[r²SCAN] H1 Nd1 S1 [P4/nmm, no. 129]: unit cell volume = 99.94 Å³, number of formula units Z = 2
[OFR2] Mo1 Nb4 [I4/m, no. 87]: volume of the conventional unit cell (Z = 2) = 171.5 Å³
[r2SCAN+D4] I1 P1 Th1 [Pmmn, no. 59]: conventional cell volume (6 atoms) = 230.9 Å³, volume per atom = 38.49 Å³
[optB88-vdW] CuIn4AlTe8 [P-42m]: volume of the conventional unit cell = 492.3 Å³, number of formula units Z = 1
[r²SCAN] Co8 Nb1 Zr3 [R3m, no. 160]: cell volume V (hexagonal axes, Z = 3) = 493.6 Å³
[r2SCAN+rVV10] F8 Ge1 Th1 [Cmcm, no. 63]: cell volume = 607.6 Å³, number of formula units Z = 4, volume per atom = 15.19 Å³
[vdW-DF3-opt1] Fe3 Ru1 Ti4 [I4/mmm, no. 139]: conventional cell volume (32 atoms) = 413.9 Å³, volume per atom = 12.93 Å³
[HSEsol] ZrAu2CuZn2 [C2/m]: unit-cell volume (Z = 2) = 193.5 Å³
[HISS] VTa4TiC6 [P-3m1]: cell volume (12 atoms) = 124.4 Å³, volume per atom = 10.37 Å³
[CHGNet 0.3.0 (machine-learned potential)] BaSnO2S [P4/mmm]: cell volume (5 atoms) = 92.84 Å³
[PET-OMat-S+D3(BJ) (machine-learned potential)] Li1 Mg1 Sb1 [P63mc, no. 186]: unit cell volume = 136.8 Å³, number of formula units Z = 2
[SevenNet-0 (machine-learned potential)] Ir1 O6 Sr2 Zr1 [P4/mmm, no. 123]: volume of the conventional unit cell = 138.2 Å³, number of formula units Z = 1